## tetragonal Sc-Cr-Pt-Ga compound ScCrPt4Ga2 [No. 123]
r2SCAN meta-GGA results
energy above the ground-state hull: 58 meV per atom
cohesive energy Ec: 5.30 eV per atom
DOS at the Fermi level: 0.13 per eV per atom
bare electronic specific heat coefficient γ: 2.48 mJ/(mol K²)
theoretical density: 13.9 g/cm³
DFT+SOC formation energy: -0.784 eV per atom